Calculated properties

- La1 O3 Tl1 (space group Pnma, #62): HSE06 calculated Eg^dir 1.94 eV, calculated band gap including spin-orbit coupling 1.91 eV
- AgAlP2S6 (space group C2): r2SCAN+rVV10 vibrational Helmholtz energy A_vib at 50 K 49 meV/atom, vibrational Helmholtz energy A_vib at 100 K 46 meV/atom, vibrational Helmholtz energy A_vib at 200 K 31 meV/atom, vibrational Helmholtz energy A_vib at 298 K 8 meV/atom, vibrational Helmholtz energy A_vib at 600 K -104 meV/atom, vibrational Helmholtz energy A_vib at 1000 K -309 meV/atom
- Ba2 C1 Co2 Ge2 (space group P-1, #2): r2SCAN Ba 5d partial density of states at the Fermi level per eV per Ba atom 0.36, Co 3d partial density of states at the Fermi level per eV per Co atom 0.66, Ge 4s partial density of states at the Fermi level per eV per Ge atom 0.013, Ge 4p partial density of states at the Fermi level per eV per Ge atom 0.39, C 2p partial density of states at the Fermi level per eV per C atom 0.18
- S4 Se2 Sn2 W1 (space group P-1, #2), P-1-ordered: rVV10 volume 24 Å³ per atom
- YAg2InS4 (space group Imma): r2SCAN electric field gradient Vzz at Y -2.46 ×10²¹ V/m², asymmetry parameter η of the Y EFG tensor 0.14, electric field gradient Vzz at In 6.90 ×10²¹ V/m², asymmetry parameter η of the In EFG tensor 0.23, In quadrupolar coupling magnitude 129 MHz, max. NQR freq. (In) 21.4 MHz
- InSe on WSi2N4: HSE06 with r2SCAN's spin-orbit shift calculated band gap Eg of WSi2N4 2.730 eV, calculated band gap Eg of InSe 2.388 eV
- Bi1 Br1 I1 P1 Te2 (space group Pm, #6): PET-OMat-S+D3(BJ) (machine-learned potential) highest zone-center phonon frequency of the computed cell 280.1 1/cm, alloy formation enthalpy from the Pm parent compounds BiPTe2I2 and BiPTe2Br2 2.182 meV/atom
- Ba2 Bi1 Sb1 Zn1 (space group Cmc21, #36): HSE06 + spin-orbit coupling undoped a-axis Seebeck coefficient at 300 K 126 μV K⁻¹, undoped a-axis Seebeck coefficient at 600 K 60 μV K⁻¹, intrinsic Seebeck coefficient along the b axis at 600 K -115 μV K⁻¹, intrinsic Seebeck coefficient along the b axis at 900 K -28 μV K⁻¹